DFT results

trigonal Y₂Ca₂Te₅ (No. 164) | r²SCAN+rVV10 | ΔHf: -1.75 eV/atom
orthorhombic Pd₃Y₂ (No. 71) | r2SCAN | ΔHf: -0.88 eV/atom